First-principles data

r²SCAN predicts that Gd3Ni2Hg2 (Cmmm) has a total spin moment per formula unit of 0.00 μB.
LDA predicts that Ba2CuS3 (P-6) has a net moment m per formula unit of 0.00 Bohr magnetons.
HISS gives the U-Pd-Ga compound UPd₂Ga₃ (P6/mmm, No. 191) (remark: not the ground state) a magnetic moment of 2.76 μB per formula unit.
r2SCAN+rVV10 predicts that barium tin antimonide (Ba₂SnSb₃) (Pnma, No. 62) has a net magnetic moment of 0.00 μB/formula unit.